Conduction electrons in Mg6Sn2Si in Immm was studied in HSE06 with spin–orbit coupling, where its (PF/τ)_max (300 K, abs(S) ≥ 100 μV/K) equals 27 ×10¹⁰ W/(m K² s).
Within r2SCAN with spin–orbit coupling, conduction electrons in CuAl2AsSe2 in I-4m2 is found to have a (PF/τ)_max (300 K, abs(S) ≥ 100 μV/K) of 1.9 ×10¹⁰ W/(m K² s), a (PF/τ)_max (600 K, abs(S) ≥ 100 μV/K) of 9.5 ×10¹⁰ W/(m K² s) and a (PF/τ)_max (900 K, abs(S) ≥ 100 μV/K) of 36 ×10¹⁰ W/(m K² s).
Within r2SCAN with spin–orbit coupling, electrons in AgOCN in P21/m is found to have a (PF/τ)_max (300 K, abs(S) ≥ 100 μV/K) of 8.7 ×10¹⁰ W/(m K² s).
Within r2SCAN with spin–orbit coupling, conduction electrons in RbSH in P21/m is found to have a maximum power factor divided by relaxation time at room temperature of 5.5 ×10¹⁰ W/(m K² s), a maximum power factor divided by relaxation time at 600 K of 21 ×10¹⁰ W/(m K² s) and a maximum power factor divided by relaxation time at 900 K of 42 ×10¹⁰ W/(m K² s).
Within r2SCAN with spin–orbit coupling, holes in Na2Ca(SO4)2 in C2/c (remark: The holes are so heavy that they may hop rather than move in bands, which the calculation assumes) is found to have a maximum power factor divided by relaxation time at room temperature of 10 ×10¹⁰ W/(m K² s), a maximum power factor divided by relaxation time at 600 K of 10 ×10¹⁰ W/(m K² s) and a maximum power factor divided by relaxation time at 900 K of 9.0 ×10¹⁰ W/(m K² s).
Within HSE06 with spin–orbit coupling, conduction electrons in CaMg2WN4 in Pmn21 is found to have a maximum power factor divided by relaxation time at room temperature of 7.2 ×10¹⁰ W/(m K² s), a maximum power factor divided by relaxation time at 600 K of 21 ×10¹⁰ W/(m K² s) and a maximum power factor divided by relaxation time at 900 K of 32 ×10¹⁰ W/(m K² s).
Within HSE06 with spin–orbit coupling, conduction electrons in Sr2ZnZrS5 in Cmc21 is found to have a maximum power factor divided by relaxation time at room temperature of 7.6 ×10¹⁰ W/(m K² s), a maximum power factor divided by relaxation time at 600 K of 16 ×10¹⁰ W/(m K² s) and a maximum power factor divided by relaxation time at 900 K of 22 ×10¹⁰ W/(m K² s).
Within HSE06 with spin–orbit coupling, positive charge carriers (holes) in ordered Sr0.5Ca0.5P in P-62m is found to have a maximum power factor divided by relaxation time at room temperature of 5.8 ×10¹⁰ W/(m K² s), a maximum power factor divided by relaxation time at 600 K of 16 ×10¹⁰ W/(m K² s) and a maximum power factor divided by relaxation time at 900 K of 27 ×10¹⁰ W/(m K² s).
Within r2SCAN with spin–orbit coupling, positive charge carriers (holes) in Ba2CuScO4 in P4/mmm is found to have a maximum power factor divided by relaxation time at room temperature of 23 ×10¹⁰ W/(m K² s), a maximum power factor divided by relaxation time at 600 K of 28 ×10¹⁰ W/(m K² s) and a maximum power factor divided by relaxation time at 900 K of 26 ×10¹⁰ W/(m K² s).
Holes in GeSiSe3 in C2/m was studied in r2SCAN with spin–orbit coupling (remark: The undoped crystal's own electrons and holes change the coefficient by 10 μV/K or more up to 10¹⁸ per cm³ at 900 K, and the second set's often at heavier doping and lower temperature too. Those values hang on the gap, and on giving electrons and holes the same relaxation time. r2SCAN usually makes a gap too narrow. HSE06 gives these bands a gap of 1.55 eV), where its maximum power factor divided by relaxation time at room temperature equals 9.8 ×10¹⁰ W/(m K² s), its maximum power factor divided by relaxation time at 600 K equals 18 ×10¹⁰ W/(m K² s) and its maximum power factor divided by relaxation time at 900 K equals 23 ×10¹⁰ W/(m K² s).
Within r2SCAN with spin–orbit coupling, positive charge carriers (holes) in Ag2SnSe3 in Imm2 (remark: The undoped crystal's own electrons and holes change the coefficient by 10 μV/K or more up to 10²⁰ per cm³ at 300 K, up to 10²⁰ at 600 K and up to 10²⁰ at 900 K, and the second set's often at heavier doping and lower temperature too. Those values, of which some even have their sign reversed, hang on the overlap, and on giving electrons and holes the same relaxation time. r2SCAN can close a real gap) is found to have a (PF/τ)_max (900 K, abs(S) ≥ 100 μV/K) of 15 ×10¹⁰ W/(m K² s).
Electrons in Sr6Se5 in C2/m was studied in HSE06 with spin–orbit coupling, where its maximum power factor divided by relaxation time at room temperature equals 11 ×10¹⁰ W/(m K² s), its maximum power factor divided by relaxation time at 600 K equals 26 ×10¹⁰ W/(m K² s) and its maximum power factor divided by relaxation time at 900 K equals 38 ×10¹⁰ W/(m K² s).